Compound & Symmetry & Theory & Remark & Result \\
\hline
half-Heusler ErNiSb & F-43m & r²SCAN & - & ΔE(VB1–VB2) 0.00 eV \\
Mg6VO8 & Fm-3m & r2SCAN+U & has imaginary modes & wavenumber of the most imaginary phonon mode -283 1/cm; highest phonon frequency ω_max 718 1/cm; highest Γ-point LO phonon wavenumber 712 1/cm \\